MACE-MPA-0 (machine-learned potential) gives SnMg6O8 (Fm-3m) a conventional cell volume of 651.8 Å³, a number of atoms in the cell of 60 and a volume per atom of 10.86 Å³.
r²SCAN gives AlNi5As2 (Immm) a volume of the conventional unit cell (Z = 2) of 201.1 Å³.
MACE-MPA-0+D3(BJ) (machine-learned potential) gives Hg2Ag3CuSi2Se4Te4 (C2) a cell volume of 872.6 Å³ and a number of formula units Z of 2.
LDA predicts that SnCdPAs (I212121) has a conventional cell volume of 411.6 Å³ and a number of atoms in the cell of 16.
PET-MAD-S 1.6 (machine-learned potential) gives AlGa2SbAs2 (Cm) a conventional cell volume (12 atoms) of 297.1 Å³ and a volume per atom of 24.76 Å³.
PBE+D3(BJ) predicts that Mo3Se2S4 (P1) has a conventional cell volume (9 atoms) of 162.7 Å³.
LDA gives In2AsSb (P-4m2) a unit cell volume of 95.40 Å³, a number of atoms in the cell of 4 and a volume per atom of 23.85 Å³.
r2SCAN+rVV10 gives Hg3SeS2 (Imm2) a volume of the unit cell (Z = 2) of 320.3 Å³ and a volume per atom of 26.69 Å³.
r2SCAN+rVV10 gives PbRa2F6 (I4/mmm) a volume of the unit cell of 357.1 Å³ and a number of formula units Z of 2.
PBE predicts that NbLiCs2S4 (Fddd) has a unit-cell volume (64 atoms) of 2182 Å³ and a volume per atom of 34.10 Å³.
r2SCAN+SOC gives BaAg2Sn (R-3m) a cell volume (hexagonal axes, 12 atoms) of 342.8 Å³ and a volume per atom of 28.56 Å³.
r²SCAN gives MgNiCo2C (P4/mmm) (remark: doubtful: the cells may be in different spin or electronic states, so their differences needn't come from the stated change) a volume of the conventional unit cell (Z = 1) of 52.58 Å³ and a volume per atom of 10.52 Å³.
optB86b-vdW predicts that TbThC (R3m) has a cell volume (hexagonal axes, Z = 3) of 210.2 Å³.
SevenNet-0 (machine-learned potential) predicts that CSi3 (R3m) has a unit cell volume (hexagonal axes, Z = 3) of 173.7 Å³ and a volume per atom of 14.47 Å³.
HSE06 gives AlMgLiO3 (C2/m) a unit cell volume (Z = 4) of 201.1 Å³.
r²SCAN predicts that TaPaC2 (R-3m) has a unit cell volume (hexagonal axes) of 160.6 Å³, a number of formula units Z of 3 and a volume per atom of 13.38 Å³.
Stillinger-Weber (force field) predicts that Cd3ZnS3Se (Cm) has a volume of the conventional unit cell of 387.8 Å³ and a number of formula units Z of 2.
PBEsol predicts that AlKC2O6 (R-3) has a volume of the conventional unit cell (hexagonal axes) of 342.3 Å³ and a number of formula units Z of 3.
r²SCAN gives ZnAl (R-3m) a volume of the conventional unit cell (hexagonal axes) of 182.9 Å³ and a number of atoms in the cell of 12.
vdW-DF3-opt2 gives BiLiOTe (P3m1) a conventional cell volume of 87.08 Å³ and a number of formula units Z of 1.
r²SCAN gives Au2Pb3 (P63/mmc) a unit cell volume of 270.9 Å³, a number of formula units Z of 2 and a volume per atom of 27.09 Å³.
PET-OMAD-S (machine-learned potential) gives AlV2 (I4/mmm) a unit cell volume (Z = 2) of 83.14 Å³ and a volume per atom of 13.86 Å³.
r²SCAN predicts that WFe (Pm-3m) has a conventional cell volume of 27.26 Å³ and a number of atoms in the cell of 2.
PBEsol predicts that AgLuBaS3 (Cmcm) has a unit cell volume of 548.6 Å³ and a number of formula units Z of 4.